With r²SCAN+rVV10, we obtain for monoclinic RaPb2O2Te in P2_1/m an electron density of states mass of 0.93 m_e, an effective density of conduction states at 300 K of 2.2e+19 per cm³, a distance to the next conduction band of 0.25 eV, a hole mass of 0.90 m_e, a hole density of states mass of 2.2 m_e and an effective density of valence states at 300 K of 8.2e+19 per cm³.
With r2SCAN, we obtain for trigonal Cs2KSrPb2Po(CO3)2F3 in P3m1 a density of 5.25 g/cm³, an energy above competing phases of 35 meV/atom and a cohesive energy of 4.67 eV/atom.
Calculations on triclinic Ni2Rh3Pt8 in P-1 with r2SCAN yield a sizes of spin moments (with spin-orbit coupling, Ni) of 1.10 μB, a sizes of spin moments (with spin-orbit coupling, Rh) of 0.69 μB, a sizes of spin moments (with spin-orbit coupling, Pt) of 0.27 μB and a net spin moment (with spin-orbit coupling) of 6.20 μB per formula unit.
With TPSSh, we obtain for triclinic Cd2SiGeP3Sb in P1 a calculated band gap of 1.30 eV.
With r2SCAN, we obtain for triclinic Li6MgNi7O16 in P-1 a calculated least direct gap of 0.54 eV.
Calculations on monoclinic Sc8RuAg2 in C2/m with Meep, on r²SCAN yield a wire-grid extinction ratio at 248 nm of 17.3 dB and a wire-grid transmittance at 248 nm of 41 %.
Calculations on monoclinic Sc8PtAg2 in C2/m with r2SCAN yield a plasma frequency of 1.27 eV, a rms Fermi velocity of 1.80 ×10⁵ m/s, a resistivity times mean free path of 58.3 ×10⁻¹⁶ Ω m², a lowest plasma frequency of 0.94 eV, a highest plasma frequency of 1.46 eV and a resistivity times mean free path along best axis of 42.4 ×10⁻¹⁶ Ω m².
Calculations on tetragonal SrAu2O4 in I4_1/a with r2SCAN yield an energy above hull of 0.0 meV/atom, a cohesive energy of 4.10 eV/atom, a density of 9.22 g/cm³ and a formation energy with spin-orbit coupling of -1.271 eV/atom.
With BLYP, we obtain for B3 magnesium telluride (at 1.5 GPa) an electron effective mass of 0.18 m_e.
With LDA (VWN), we obtain for Sr2CdO3 in P-3m1 a calculated band gap of 2.05 eV.
With r2SCAN, we obtain for trigonal actinium sesquioxide in P-3m1 a strongest infrared line of 174 cm-1, a strongest infrared line's intensity of 1868 km/mol, a total infrared intensity of 4298 km/mol and a highest polar longitudinal frequency of 520 cm-1.
With r2SCAN, we obtain for Fe6Pd5Pt in Immm a plasma frequency of 6.12 eV, a rms Fermi velocity of 5.71 ×10⁵ m/s, a resistivity times mean free path of 9.34 ×10⁻¹⁶ Ω m², a lowest plasma frequency of 6.09 eV, a highest plasma frequency of 6.15 eV and a resistivity times mean free path along best axis of 8.72 ×10⁻¹⁶ Ω m².
Calculations on monoclinic OsSbSe in P2_1/c with r2SCAN yield a field gradient Vzz (Sb) of 41.2 ×10²¹ V/m², a field gradient's asymmetry (Sb) of 0.17, a quadrupole coupling size (Sb) of 541 MHz, a highest NQR line (Sb) of 161 MHz, a field gradient Vzz (Se) of 6.13 ×10²¹ V/m² and a field gradient's asymmetry (Se) of 0.86.
With r2SCAN, we obtain for the (100) surface plane of tetragonal uranium diarsenide in P4/nmm (top layer UAs2, then UAs2) a work function of 4.14 eV.
With HSE06 + spin-orbit coupling, we obtain for free carriers (electrons) in monoclinic Mg3SeS2 in Cc a highest power factor over relaxation time (with a coefficient of at least 100 microvolt per K, 300 K) of 2.0 ×10¹⁰ W/(m K² s), a highest power factor over relaxation time (with a coefficient of at least 100 microvolt per K, 600 K) of 6.1 ×10¹⁰ W/(m K² s) and a highest power factor over relaxation time (with a coefficient of at least 100 microvolt per K, 900 K) of 32 ×10¹⁰ W/(m K² s).
Calculations on B incorporated on the Al sublattice in trigonal In7AlAs3Sb5 in P3m1 (substituted fraction x = 1/4) with SOGGA (remark: doubtful: it includes the strain energy of another functional's geometry) yield a substitution energy of 2.98 eV.
Calculations on trigonal CaUNbO6 in P-31c with r²SCAN+U yield a magnetic moment of 0.11 μB/atom.
Calculations on triclinic C12H18O4 in P-1 with r²SCAN+rVV10 yield a volume of 8.1 Å³/atom.
Calculations on cubic Sr3Ni4Cu4 in I-43m with r2SCAN yield an elastic constant (C11) of 127 GPa, an elastic constant (C12) of 49.4 GPa and an elastic constant (C44) of 32.4 GPa.
With optB86b-vdW, we obtain for tetragonal titanium(IV) fluoride in I4/mmm a volume of 12.4 Å³/atom.
With LDA, we obtain for rhombohedral HgSiCl6 in R-3 an electron effective mass of 0.47 m_e.
Calculations on rhombohedral Na2LiSbCl6 in R3 with r²SCAN+rVV10 yield a mean Bader charge (Na) of 0.88 e, a mean Bader charge (Li) of 0.92 e, a mean Bader charge (Sb) of 1.70 e and a mean Bader charge (Cl) of -0.73 e.
Calculations on Al2O3 in C2/c with r2SCAN yield an electron mass (at 25° from the normal to the ab plane) of 0.44 m_e, an electron mass (at 2° from [10−1]) of 0.45 m_e and an electron mass (along b) of 0.47 m_e.
Calculations on tetragonal Zn2SnS4 in P-42m with r2SCAN yield a calculated least direct gap of 1.64 eV and a calculated band gap with spin-orbit coupling of 1.63 eV.
With PBEsol+D3, we obtain for tetragonal barium indium oxide in I-42m an electron effective mass of 0.33 m_e.
With r²SCAN with HSE06 band edges, we obtain for the InGaP2(110)/PdGe interface (remark: this method failed a lab check: a barrier's change between two contacts on one III–V crystal; this method failed a lab check: a barrier's change between two nitrides or other such compounds on Si or Ge) an electron barrier of 0.92 eV and a hole barrier of 0.81 eV.
Calculations on Pm-3n Mo3Ga(110) on R-3m KLuS2(10-14) with r²SCAN+rVV10 with HSE06 band edges (remark: this method failed a lab check: a barrier's change between two metals on one substrate) yield an electron barrier of 0.82 eV and a hole barrier of 2.46 eV.
Calculations on TiMo3CN in Imm2 with PBEsol yield a volume of 11.9 Å³/atom.
With r2SCAN, we obtain for an O vacancy defect in non-crystalline Hf0.1818Si0.1818N0.1818O0.4545 (avg. over sites, E_F = 0 at the VBM, O2 molecule reference) (remark: the same calculation in HSE06 failed its lab check in oxides; a learned potential made the glass) a formation energy (charge +2) of 1.77 eV, a formation energy (charge +1) of 4.14 eV, a formation energy (charge 0) of 5.57 eV, a formation energy (charge -1) of 8.67 eV and a formation energy (charge -2) of 11.90 eV.
Calculations on hexagonal YSi2(10-11) on a NbRu(111) substrate with r²SCAN+rVV10 yield a work of separation of 3.89 J/m², a shortest distance across of 2.34 Å and a contact potential of -0.32 eV.
With HSE06 + spin-orbit coupling, we obtain for holes in the valence band of hexagonal PbNb3S6 in P6_3/mcm a Seebeck coefficient at 900 K (doping 1e+18 per cm³) of 34 μV/K, a Seebeck coefficient at 900 K (doping 1e+19 per cm³) of 34 μV/K, a Seebeck coefficient at 900 K (doping 1e+20 per cm³) of 33 μV/K and a Seebeck coefficient at 900 K (doping 1e+21 per cm³) of 26 μV/K.
With r²SCAN+rVV10 with HSE06 band edges, we obtain for the BiAlO3(11-20)/CdZnTe2(100) [zincblende (110)] interface, fit 2 a valence offset (film less substrate) of -2.42 eV and a conduction offset (film less substrate) of -0.270 eV.